Simulation summary

r2SCAN+rVV10 predicts that MgCN2 (R-3m, No. 166) has a computed minimum direct energy gap of 5.14 eV.
HSE predicts that AgBiTe2 (P2_12_12_1, No. 19) has a computed minimum direct energy gap of 1.03 eV. When AgBiTe2 (rocksalt (B1), Fm-3m) is measured, the band gap is 0.3 eV.
HSE predicts that NaYSe2 (R-3m, No. 166) has a computed minimum direct energy gap of 3.73 eV.
HSE predicts that BiPtNbO5 (Pm) has a computed minimum direct energy gap of 3.06 eV.
HSE gives stolzite (PbWO4) a computed minimum direct energy gap of 4.44 eV. When it is measured, the band gap is 3.9 eV (scheelite).
r²SCAN predicts that CsNbMoO6 (Cc, No. 9) has a computed minimum direct energy gap of 3.24 eV.
HSE gives KCd4As3 (R-3m, No. 166) a computed minimum direct energy gap of 0.08 eV.
HSE predicts that α-Pb3O2(SO4) has a computed minimum direct energy gap of 3.94 eV.